## K4Ti3S14(20-1) slab in No. 15, terminated by half a layer of K2S4, with S, Ti, S, S, S, K, S, Ti, S, K, S, S, S, Ti, S, K2S4 and S beneath
r²SCAN results
surface energy per unit area: 0.26 J/m^2

## ZrGe in Cmcm, (010) surface, 20.1 Å film
r²SCAN results
surface energy per unit area: 1.48 J/m^2

## aluminum(100) slab
r²SCAN results
surface energy per unit area: 1.09 J/m^2
observed: Al (Fm-3m): mean surface energy = 1.14 J/m² (in ultra high vacuum or helium)

## Cd3InAlO6(10-14) slab in No. 160
r²SCAN results
remark: may be polar
surface energy per unit area: 1.03 J/m^2

## rubidium hexaiodopalladate(100) slab in No. 225, terminated by half a layer of Rb, with I beneath
r2SCAN+rVV10 results
surface energy per unit area: 0.26 J/m^2

## CaMg2Sb2 in P-3m1, (0001) surface
r²SCAN results
surface energy per unit area: 0.57 J/m^2

## Rh2MoO6(210) slab in No. 136
r2SCAN+rVV10 results
surface energy per unit area: 1.68 J/m^2

## Au2AgZn4(10-11) slab in No. 166, 3.7 Å film
PBEsol results
surface energy per unit area: 1.03 J/m^2

## keatite (silicon dioxide) in No. 96, (001) facet, terminated by half a layer of O, with half a layer of O, O, 3 Si, O, 2 O, 2 O, O, 3 Si, O, 2 O, 2 O, O, 3 Si, O and 2 O beneath
r²SCAN results
surface energy per unit area: 2.38 J/m^2
observed: SiO2 (phase not stated): mean surface energy = 0.287 J/m²

## zinc titanium nitride(100) slab in No. 33
r²SCAN results
surface energy per unit area: 1.73 J/m^2

## Y5Ni2(100) slab in No. 15, no spin
r²SCAN results
surface energy per unit area: 1.12 J/m^2

## Hf2GeSiTe2(001) slab in No. 115
r²SCAN results
surface energy per unit area: 0.06 J/m^2

## Y4PtIn(110) slab in No. 216
r²SCAN results
surface energy per unit area: 1.20 J/m^2

## Y3Pd2Zn9(012) slab in No. 71
r²SCAN results
surface energy per unit area: 1.29 J/m^2

## NbCu3Po4 in P-43m, (311) surface
r2SCAN+rVV10 results
remark: may be polar
surface energy per unit area: 0.68 J/m^2

## In3AsTe3 in Cm, (20-1) surface
r2SCAN+rVV10 results
surface energy per unit area: 0.49 J/m^2

## Hf6Zr3O in Cmc21, (110) surface
r²SCAN results
surface energy per unit area: 2.00 J/m^2

## Rb3AuSe2(10-10) slab in No. 167
r2SCAN+rVV10 results
surface energy per unit area: 0.35 J/m^2

## NiCu3 in Pm-3m, (100) surface, no spin
r²SCAN results
surface energy per unit area: 1.99 J/m^2

## Y5Si3(10-12) slab in No. 193
r²SCAN results
surface energy per unit area: 1.18 J/m^2

## barium nickel fluoride(110) slab in No. 36, F-terminated, with Ni beneath
r2SCAN+U results
surface energy per unit area: 0.74 J/m^2

## Ag13Cu4Te3I15 in Pmm2, (111) surface
r2SCAN+rVV10 results
surface energy per unit area: 0.26 J/m^2

## KBa3Mn6Ga2As8(11-21) slab in No. 164
r²SCAN results
surface energy per unit area: 0.65 J/m^2

## ScInAlN3 in C2/c, (010) surface, 4.7 Å film
HISS results
remark: doubtful: it includes the strain energy of another functional's geometry
surface energy per unit area: 2.85 J/m^2